First-principles data

Within r²SCAN, WAlGe (space group P3212) is found to have a mass that the first step takes up as Al of 15.9 %.